Formula & Symmetry & Theory & Result \\
\hline
hexagonal Hf3Zr3MnSn2 & P-62m & r²SCAN & partial DOS of Hf 5d states at EF per eV and Hf atom 0.99; partial DOS of Zr 4d states at EF per eV and Zr atom 0.84; partial DOS of Mn 3d states at EF per eV and Mn atom 0.63; partial DOS of Sn 5s states at EF per eV and Sn atom 0.010; partial DOS of Sn 5p states at EF per eV and Sn atom 0.21 \\
orthorhombic Y3Ni4Si4 & Immm & r²SCAN & partial DOS of Y 4d states at EF per eV and Y atom 0.69; partial DOS of Ni 3d states at EF per eV and Ni atom 0.59; partial DOS of Si 3p states at EF per eV and Si atom 0.41 \\
Pb2ZnCoO6 & R3 & r2SCAN+U & partial DOS of Pb 6s states at EF per eV and Pb atom 0.001; partial DOS of Pb 6p states at EF per eV and Pb atom 0.001; partial DOS of Zn 3d states at EF per eV and Zn atom 0.008; partial DOS of Co 3d states at EF per eV and Co atom 0.16; partial DOS of O 2p states at EF per eV and O atom 0.024 \\
tetragonal SrMg2In2 & P4/nmm & r²SCAN & partial DOS of Sr 4d states at EF per eV and Sr atom 0.56; partial DOS of In 5s states at EF per eV and In atom 0.045; partial DOS of In 5p states at EF per eV and In atom 0.86 \\
PbTc2O6 & R-3m & r²SCAN & partial DOS of Pb 6s states at EF per eV and Pb atom 0.003; partial DOS of Pb 6p states at EF per eV and Pb atom 0.051; partial DOS of Tc 4d states at EF per eV and Tc atom 0.52; partial DOS of O 2p states at EF per eV and O atom 0.10 \\
monoclinic La6Ag2C & P21/c & r²SCAN & partial DOS of La 5d states at EF per eV and La atom 1.08; partial DOS of La 4f states at EF per eV and La atom 0.092; partial DOS of Ag 4d states at EF per eV and Ag atom 0.057; partial DOS of C 2p states at EF per eV and C atom 0.20 \\
monoclinic Mg2Pd8Ga & C2/m & r²SCAN & partial DOS of Pd 4d states at EF per eV and Pd atom 0.25; partial DOS of Ga 4s states at EF per eV and Ga atom 0.072; partial DOS of Ga 4p states at EF per eV and Ga atom 0.34 \\
tetragonal K4FeSe4 & P42/nmc & r2SCAN+rVV10 & partial DOS of Fe 3d states at EF per eV and Fe atom 0.48; partial DOS of Se 4p states at EF per eV and Se atom 0.75 \\